Computed values

C12H20N2O2 [#2]; r²SCAN+rVV10; electrons per atom (filled shells, C 2p) 2.8; band centre from the valence band top (filled shells, C 2p) -5.34 eV; electrons per atom (filled shells, H 1s) 0.7; band centre from the valence band top (filled shells, H 1s) -5.54 eV; electrons per atom (filled shells, O 2p) 4.6; band centre from the valence band top (filled shells, O 2p) -4.02 eV
C12H8CoN2O6 [#15]; r²SCAN+rVV10; electrons per atom (filled shells, C 2p) 2.4; band centre from the valence band top (filled shells, C 2p) -6.19 eV; electrons per atom (filled shells, O 2p) 4.6; band centre from the valence band top (filled shells, O 2p) -4.65 eV
Hf2CuZn3 [#25]; r2SCAN; electrons per atom (filled shells, Hf 5d) 3.6; band centre from the Fermi level (filled shells, Hf 5d) -2.10 eV; electrons per atom (filled shells, Cu 3d) 9.7; band centre from the Fermi level (filled shells, Cu 3d) -3.38 eV; electrons per atom (filled shells, Zn 3d) 9.9; band centre from the Fermi level (filled shells, Zn 3d) -7.33 eV
KYMo2O8 [#60]; r2SCAN; electrons per atom (filled shells, K 3p) 6.0; band centre from the valence band top (filled shells, K 3p) -10.81 eV; electrons per atom (filled shells, Y 4d) 1.1; band centre from the valence band top (filled shells, Y 4d) -2.89 eV; electrons per atom (filled shells, Mo 4d) 3.4; band centre from the valence band top (filled shells, Mo 4d) -3.76 eV
Pt3AuB [C2/m]; r2SCAN; electrons per atom (filled shells, Pt 5d) 8.9; band centre from the Fermi level (filled shells, Pt 5d) -3.55 eV; electrons per atom (filled shells, Au 5d) 9.7; band centre from the Fermi level (filled shells, Au 5d) -3.96 eV; electrons per atom (filled shells, B 2p) 2.4; band centre from the Fermi level (filled shells, B 2p) -5.56 eV
Bi2O2S [C2/c]; r2SCAN; electrons per atom (filled shells, Bi 6s) 1.8; band centre from the valence band top (filled shells, Bi 6s) -8.99 eV; electrons per atom (filled shells, Bi 6p) 1.5; band centre from the valence band top (filled shells, Bi 6p) -3.66 eV; electrons per atom (filled shells, O 2p) 5.0; band centre from the valence band top (filled shells, O 2p) -2.99 eV
YRhBi2 [#129]; r²SCAN+rVV10; electrons per atom (filled shells, Y 4d) 2.1; band centre from the Fermi level (filled shells, Y 4d) -2.66 eV; electrons per atom (filled shells, Rh 4d) 8.5; band centre from the Fermi level (filled shells, Rh 4d) -2.66 eV; electrons per atom (filled shells, Bi 6s) 1.7; band centre from the Fermi level (filled shells, Bi 6s) -11.34 eV
LiBC2O4F2 [Cmcm]; r2SCAN; electrons per atom (filled shells, F 2p) 5.5; band centre from the valence band top (filled shells, F 2p) -3.85 eV
YSnBi2 [#123]; r²SCAN+rVV10; electrons per atom (filled shells, Bi 6s) 1.8; band centre from the Fermi level (filled shells, Bi 6s) -11.05 eV; electrons per atom (filled shells, Bi 6p) 3.3; band centre from the Fermi level (filled shells, Bi 6p) -2.85 eV
Y5Ni2Ga [I4/mcm]; r2SCAN; electrons per atom (filled shells, Ga 4p) 2.7; band centre from the Fermi level (filled shells, Ga 4p) -1.54 eV
LaPuPd2As2O2 [#99]; r2SCAN; electrons per atom (filled shells, Pu 5f) 5.2; band centre from the Fermi level (filled shells, Pu 5f) -0.94 eV; electrons per atom (filled shells, Pd 4d) 9.2; band centre from the Fermi level (filled shells, Pd 4d) -3.73 eV; electrons per atom (filled shells, As 4s) 1.6; band centre from the Fermi level (filled shells, As 4s) -11.59 eV
Co2(TeO3)F2 [#62]; r²SCAN+U; electrons per atom (filled shells, O 2p) 5.1; band centre from the valence band top (filled shells, O 2p) -3.20 eV; electrons per atom (filled shells, F 2p) 5.7; band centre from the valence band top (filled shells, F 2p) -4.32 eV
La4Rh2In5 [#10]; r2SCAN; electrons per atom (filled shells, In 5s) 1.2; band centre from the Fermi level (filled shells, In 5s) -5.29 eV; electrons per atom (filled shells, In 5p) 1.9; band centre from the Fermi level (filled shells, In 5p) -1.96 eV
Y5Bi2Sb2 [Cmce]; r²SCAN+rVV10; electrons per atom (filled shells, Y 4d) 2.1; band centre from the Fermi level (filled shells, Y 4d) -2.42 eV; electrons per atom (filled shells, Bi 6s) 1.6; band centre from the Fermi level (filled shells, Bi 6s) -11.37 eV; electrons per atom (filled shells, Bi 6p) 3.8; band centre from the Fermi level (filled shells, Bi 6p) -2.85 eV
Y2Ni3CuP4 [P-4m2]; r2SCAN; electrons per atom (filled shells, Y 4d) 2.3; electrons per atom (filled shells, Ni 3d) 8.8; band centre from the Fermi level (filled shells, Ni 3d) -2.77 eV; electrons per atom (filled shells, Cu 3d) 9.7; band centre from the Fermi level (filled shells, Cu 3d) -3.98 eV; electrons per atom (filled shells, P 3p) 3.8
Ti4Ta2Sn3C3 [#15]; r2SCAN; electrons per atom (filled shells, Sn 5p) 2.8; band centre from the Fermi level (filled shells, Sn 5p) -3.91 eV; electrons per atom (filled shells, C 2p) 3.3; band centre from the Fermi level (filled shells, C 2p) -4.31 eV
Ti2Co2Pt2ZnAl [#115]; r2SCAN; electrons per atom (filled shells, Ti 3d) 3.0; band centre from the Fermi level (filled shells, Ti 3d) -2.65 eV; electrons per atom (filled shells, Co 3d) 7.8; band centre from the Fermi level (filled shells, Co 3d) -2.43 eV; electrons per atom (filled shells, Pt 5d) 8.9; band centre from the Fermi level (filled shells, Pt 5d) -4.57 eV
Sr2SnIrO6 [P21/c]; r2SCAN; electrons per atom (filled shells, Sn 5s) 0.6; band centre from the valence band top (filled shells, Sn 5s) -8.35 eV; electrons per atom (filled shells, Sn 5p) 0.9; band centre from the valence band top (filled shells, Sn 5p) -5.68 eV; electrons per atom (filled shells, Ir 5d) 6.7; band centre from the valence band top (filled shells, Ir 5d) -3.36 eV
LaPtIn2 [#63]; r2SCAN; electrons per atom (filled shells, In 5s) 1.1; band centre from the Fermi level (filled shells, In 5s) -5.92 eV; electrons per atom (filled shells, In 5p) 2.1; band centre from the Fermi level (filled shells, In 5p) -2.73 eV
ScTaAl4 [#216]; r2SCAN; electrons per atom (filled shells, Sc 3d) 1.9; band centre from the Fermi level (filled shells, Sc 3d) -1.83 eV; electrons per atom (filled shells, Ta 5d) 4.2; band centre from the Fermi level (filled shells, Ta 5d) -1.65 eV; electrons per atom (filled shells, Al 3p) 2.3; band centre from the Fermi level (filled shells, Al 3p) -4.02 eV
V6AuAs [Pm-3]; r2SCAN; electrons per atom (filled shells, As 4p) 3.9; band centre from the Fermi level (filled shells, As 4p) -4.83 eV
SrLaMnTiO6 [#1]; r²SCAN+U; electrons per atom (filled shells, La 5d) 1.1; band centre from the valence band top (filled shells, La 5d) -3.80 eV; electrons per atom (filled shells, La 4f) 0.2; band centre from the valence band top (filled shells, La 4f) -2.84 eV; electrons per atom (filled shells, Mn 3d) 4.9; band centre from the valence band top (filled shells, Mn 3d) -3.92 eV
GaI3 [P21/c]; r²SCAN+rVV10; electrons per atom (filled shells, Ga 4s) 1.1; band centre from the valence band top (filled shells, Ga 4s) -6.80 eV; electrons per atom (filled shells, Ga 4p) 1.8; electrons per atom (filled shells, I 5p) 5.1; band centre from the valence band top (filled shells, I 5p) -1.53 eV
LiPbPuO5 [#15]; r²SCAN+U; electrons per atom (filled shells, Pu 5f) 4.7; band centre from the valence band top (filled shells, Pu 5f) -1.88 eV; electrons per atom (filled shells, O 2p) 4.6; band centre from the valence band top (filled shells, O 2p) -2.19 eV
Pd2Zn3In [P6/mmm]; r2SCAN; electrons per atom (filled shells, Pd 4d) 9.5; band centre from the Fermi level (filled shells, Pd 4d) -3.42 eV; electrons per atom (filled shells, Zn 3d) 10; band centre from the Fermi level (filled shells, Zn 3d) -7.81 eV; electrons per atom (filled shells, In 5s) 1.3; band centre from the Fermi level (filled shells, In 5s) -6.00 eV
La2Au4Zn3Ga [P-4m2]; r2SCAN; electrons per atom (filled shells, La 5d) 2.3; band centre from the Fermi level (filled shells, La 5d) -2.45 eV; electrons per atom (filled shells, La 4f) 0.2; band centre from the Fermi level (filled shells, La 4f) -1.86 eV; electrons per atom (filled shells, Au 5d) 9.7; band centre from the Fermi level (filled shells, Au 5d) -4.98 eV
BaPd2Ga2 [#14]; r2SCAN; electrons per atom (filled shells, Ba 5p) 6.0; band centre from the Fermi level (filled shells, Ba 5p) -13.90 eV; electrons per atom (filled shells, Pd 4d) 9.3; band centre from the Fermi level (filled shells, Pd 4d) -3.41 eV; electrons per atom (filled shells, Ga 4s) 1.3; band centre from the Fermi level (filled shells, Ga 4s) -6.39 eV
WSb2O6 [#4]; r2SCAN; electrons per atom (filled shells, W 5d) 3.1; band centre from the valence band top (filled shells, W 5d) -5.01 eV; electrons per atom (filled shells, Sb 5s) 1.6; band centre from the valence band top (filled shells, Sb 5s) -5.80 eV; electrons per atom (filled shells, Sb 5p) 1.5; band centre from the valence band top (filled shells, Sb 5p) -3.52 eV
SrNpO2(SeO3)2 [P-1]; r²SCAN+U; electrons per atom (filled shells, O 2p) 4.7; band centre from the valence band top (filled shells, O 2p) -2.42 eV
ScMg6Zr [#123]; r2SCAN; electrons per atom (filled shells, Sc 3d) 2.3; band centre from the Fermi level (filled shells, Sc 3d) -0.91 eV; electrons per atom (filled shells, Zr 4d) 3.9; band centre from the Fermi level (filled shells, Zr 4d) -1.27 eV
K6CdTe4 [#186]; r²SCAN+rVV10; electrons per atom (filled shells, K 3p) 6.0; band centre from the valence band top (filled shells, K 3p) -13.83 eV; electrons per atom (filled shells, Cd 4d) 10; band centre from the valence band top (filled shells, Cd 4d) -7.84 eV; electrons per atom (filled shells, Te 5s) 1.8; band centre from the valence band top (filled shells, Te 5s) -9.60 eV
Ta3V3B4 [#38]; r2SCAN; electrons per atom (filled shells, Ta 5d) 4.0; band centre from the Fermi level (filled shells, Ta 5d) -2.88 eV; electrons per atom (filled shells, V 3d) 3.9; band centre from the Fermi level (filled shells, V 3d) -1.74 eV; electrons per atom (filled shells, B 2p) 2.6; band centre from the Fermi level (filled shells, B 2p) -3.64 eV